DFT results

three-coordinated nitrogen with a neighboring niobium atom in a 2 nm HfO2 dielectric with a 1.17 nm SiO2 underlayer by GGA-PBEsol => equivalent oxide thickness 1.62 nm